Calculated properties

When AgScSe2 (No. 84) is calculated with LAK, the unit-cell volume (Z = 2) is 265.2 Å³.

When Rh3Ni (Pmmm) is calculated with r2SCAN, the unit cell volume (4 atoms) is 51.96 Å³.

When CoMnNi6 (No. 38) is calculated with MEAM (force field), the volume of the unit cell is 177.8 Å³ and the number of formula units Z is 2.

When Ca3N2 (R-3c) is calculated with r2SCAN, the volume of the unit cell (hexagonal axes, Z = 6) is 543.0 Å³.

We ran r2SCAN+rVV10 on ordered Sn0.5Ge0.5Te0.5S0.5 (No. 160) and found that its unit cell volume (hexagonal axes, 12 atoms) is 315.1 Å³ and its volume per atom is 26.26 Å³.

We ran PBEsol on GaHg2Pt2 (No. 71) and found that its unit cell volume (Z = 2) is 183.6 Å³.

When Mn2NbZr (No. 123) is calculated with PBEsol, the conventional cell volume (Z = 1) is 58.64 Å³.

When H6LiNaSi (No. 216) is calculated with r2SCAN, the unit cell volume is 340.9 Å³ and the number of formula units Z is 4.

When AlHf4N2Te (No. 187) is calculated with TM, the unit cell volume is 127.9 Å³ and the number of atoms in the cell is 8.

We ran r2SCAN on LaRhCuGaSn (P4/nmm) and found that its volume of the unit cell is 201.8 Å³, its number of formula units Z is 2 and its volume per atom is 20.18 Å³.

When Mn3Co2Ge5 (C2/m) is calculated with r2SCAN, the cell volume V is 1153 Å³, the number of formula units Z is 8 and the volume per atom is 14.41 Å³.

We ran HSE06 on BaCdOS (No. 63) and found that its unit cell volume (Z = 4) is 348.2 Å³ and its volume per atom is 21.76 Å³.

We ran PET-MAD-S 1.6 (machine-learned potential) on Cs2GeI6Pb (No. 83) and found that its unit cell volume is 458.3 Å³ and its number of formula units Z is 1.

When Cu2Pd3Te4 (No. 164) is calculated with r2SCAN+rVV10, the unit cell volume (Z = 4) is 727.2 Å³.

We ran r2SCAN+U on CrMg2O6W (No. 14) and found that its conventional cell volume (Z = 2) is 202.0 Å³.

When B2 AgMg (No. 221) is calculated with SevenNet-l3i5 (machine-learned potential), the unit cell volume is 37.12 Å³, the number of atoms in the cell is 2 and the volume per atom is 18.56 Å³.